rVV10 gives TiOBr [Pmmn] a conventional cell volume (6 atoms) of 109.9 Å³. MACE-MPA-0 (machine-learned potential) predicts that 3R-copper aluminum dioxide has a conventional cell volume (hexagonal axes) of 123.8 Å³ and a number of formula units Z of 3. DFT-r2SCAN gives trichromium dicarbide [Pnma] a conventional cell volume (20 atoms) of 178.2 Å³. DFT-r2SCAN gives intermetallic PdZn [Cmmm] a conventional cell volume of 279.6 Å³ and a number of atoms in the cell of 20. DFT-r2SCAN predicts that Ta4Pd3Pt3 [Cmmm] has a conventional cell volume of 318.9 Å³ and a number of atoms in the cell of 20. DFT-r2SCAN predicts that the actinium vanadium technetium oxide Ac2VTcO6 [P2_1/c] has a conventional cell volume of 259.8 Å³ and a number of formula units Z of 2. DFT-r2SCAN gives the hafnium molybdenum titanium nitride HfMoTi2N4 [P4mm] a conventional cell volume (8 atoms) of 81.94 Å³ and a volume per atom of 10.24 Å³. DFT-r2SCAN predicts that AgIn2SbSe2 [I-4m2] has a conventional cell volume (12 atoms) of 365.5 Å³ and a volume per atom of 30.46 Å³. MACE-MPA-0 (machine-learned potential) predicts that K3BAs2 [C2/c] has a conventional cell volume (24 atoms) of 745.0 Å³. MS2 predicts that 2H-tungsten(IV) selenide [P6_3/mmc] has a conventional cell volume (6 atoms) of 130.2 Å³. DFT-r2SCAN gives BaAs2P [C2/m] a conventional cell volume (Z = 4) of 438.7 Å³. PET-OMAD-S (machine-learned potential) predicts that NbW3Ti2C6 [C2/m] has a conventional cell volume of 245.8 Å³, a number of formula units Z of 2 and a volume per atom of 10.24 Å³. DFT-r2SCAN gives the uranium titanium oxide UTiO4 [C2/c] a conventional cell volume (Z = 4) of 290.4 Å³. DFT-PBE gives intermetallic Mg5Zn [P2/m] a conventional cell volume (Z = 2) of 252.5 Å³. PET-OMat-S (machine-learned potential) predicts that Pb4SnS3Se2 [Imm2] has a conventional cell volume (Z = 2) of 557.5 Å³ and a volume per atom of 27.87 Å³. TPSS gives the titanium niobium vanadium nitride Ti2NbVN4 [R3m] a conventional cell volume (hexagonal axes) of 231.8 Å³ and a number of atoms in the cell of 24. N12 predicts that the potassium copper oxide KCu3O2 [P2] has a conventional cell volume (12 atoms) of 192.1 Å³. DFT-PBEsol predicts that C4H7BrINO2 [Cc] has a conventional cell volume of 906.0 Å³, a number of formula units Z of 4 and a volume per atom of 14.16 Å³. DFT-PBE predicts that the cadmium mercury zinc telluride Cd2HgZnTe4 [P3m1] has a conventional cell volume (8 atoms) of 277.7 Å³. MACE-MPA-0 (machine-learned potential) predicts that calcium metal [Im-3m] has a conventional cell volume (2 atoms) of 83.62 Å³. AM05 gives intermetallic ScZr3Sn2 [P-4m2] a conventional cell volume of 133.8 Å³ and a number of formula units Z of 1. DFT (LDA) predicts that KLiO [P4/nmm] has a conventional cell volume of 72.64 Å³ and a number of atoms in the cell of 6. DFT-r2SCAN predicts that intermetallic Sr2LaPd4Sn3 [P-4m2] has a conventional cell volume of 249.0 Å³ and a number of atoms in the cell of 10. DFT-PBEsol predicts that cadmium hafnate [I4/mcm] has a conventional cell volume of 251.7 Å³, a number of formula units Z of 4 and a volume per atom of 12.59 Å³.